First-principles data

formula; space group; functional; result
Nb7Co6 μ phase; -; DFT (PBE); cell volume V (hexagonal axes, 39 atoms) 559.6 Å³
Ag2Au; I4/mmm; EAM (force field); conventional cell volume (6 atoms) 101.2 Å³
Sc4ZrNi5; No. 123; PET-OMat-S (machine-learned potential); "unit cell volume 160.4 Å³; number of atoms in the cell 10"
BaRuPF; No. 129; DFT (PBEsol); "unit cell volume 152.8 Å³; number of formula units Z 2; volume per atom 19.10 Å³"
CsCl-type lanthanum monotelluride; -; DFT (PBE); unit cell volume (Z = 1) 61.26 Å³
B1 cesium fluoride; -; B3LYP; "unit-cell volume 231.8 Å³; number of formula units Z 4"
M'-yttrium tantalate; No. 13; DFT (PBEsol); unit cell volume (12 atoms) 145.3 Å³
LiTc2B2; No. 127; DFT (PBEsol); "conventional cell volume 95.90 Å³; number of atoms in the cell 10; volume per atom 9.590 Å³"